Pd5Mg (space group P-62m) by HSE06 hybrid DFT → unit-cell volume (Z = 1) 91.16 Å³
NiTiSb (space group No. 129) by SevenNet-l3i5 (machine-learned potential) → unit-cell volume (Z = 2) 99.53 Å³
Al2Sc3Lu3N (space group No. 42) by r²SCAN+SOC → unit-cell volume (36 atoms) 744.8 Å³
CaHF3 (space group No. 64) by r2SCAN meta-GGA → unit-cell volume 424.0 Å³, number of formula units Z 8
GeSe (space group Pm-3m) by HSE06 hybrid DFT → unit-cell volume 40.48 Å³, number of atoms in the cell 2, volume per atom 20.24 Å³
CuHgO2 (space group I41/a) by r²SCAN+U → unit-cell volume (32 atoms) 411.2 Å³
rubidium tetrachlorocuprate(II) (space group No. 64) by RPBE → unit-cell volume 956.8 Å³, number of atoms in the cell 28, volume per atom 34.17 Å³
Ga8Eu3 (space group No. 71) by r2SCAN meta-GGA → unit-cell volume (Z = 2) 482.2 Å³
Nb2Ta2Hf (space group No. 166) by WC → unit-cell volume (hexagonal axes) 274.7 Å³, number of formula units Z 3, volume per atom 18.31 Å³
AuLaGe (space group No. 186) by r²SCAN+D3(BJ)-ATM → unit-cell volume (Z = 2) 141.7 Å³
cubic columbium carbide by r2SCAN meta-GGA → unit-cell volume (Z = 4) 90.00 Å³
In6AgSb (space group No. 123) by DFT (PBEsol) → unit-cell volume (Z = 1) 195.7 Å³
trifluorophosphine sulfide (space group No. 31) by PET-MAD-S 1.6+D3(BJ) (machine-learned potential) → unit-cell volume 178.3 Å³, number of formula units Z 2
PdScAs (space group No. 62) by DFT (PBEsol) → unit-cell volume (12 atoms) 199.1 Å³, volume per atom 16.59 Å³
Mo3WS8 (space group No. 25) by GFN1-xTB (tight binding) (remark: doubtful: it relaxed to a cell whose proportions differ from the given one's by over 8%) → unit-cell volume 210.9 Å³, number of formula units Z 1
TiNbAu8 (space group P4/m) by SevenNet-l3i5 (machine-learned potential) → unit-cell volume (10 atoms) 177.1 Å³
AgNO2 (space group Imm2) by r²SCAN+rVV10 → unit-cell volume (8 atoms) 102.4 Å³
Ga2In3Tl3Na8 (space group No. 160) by r2SCAN meta-GGA → unit-cell volume (hexagonal axes, Z = 3) 1150 Å³
Ca2Cs2H2ClF3 (space group No. 69) by HSE06 hybrid DFT → unit-cell volume 858.4 Å³, number of formula units Z 4, volume per atom 21.46 Å³
Ge5C (space group No. 156) by r2SCAN meta-GGA → unit-cell volume 115.3 Å³, number of atoms in the cell 6
Sr2SbI (space group No. 166) by HSE06 hybrid DFT → unit-cell volume (hexagonal axes) 484.7 Å³, number of formula units Z 3, volume per atom 40.39 Å³
ZnCd3Sn4As6Sb2 (space group P1) by DFT (PBEsol) → unit-cell volume (16 atoms) 459.8 Å³
GaPdCaGe (space group No. 160) by vdW-DF2 → unit-cell volume (hexagonal axes) 277.2 Å³, number of atoms in the cell 12
δ-SnAu (space group No. 194) by MS0 → unit-cell volume (4 atoms) 88.55 Å³, volume per atom 22.14 Å³